Computed values

Compound & Space group & Case & Method & Calculated band gap [eV] \\
\hline
orthorhombic CsPbBr3 & Pnma & +2% uniaxial strain along [001] & DFT (PBEsol) & 2.8 \\
KMgPCl6 & P312 & - & PBEsol+D3 & 3.1 \\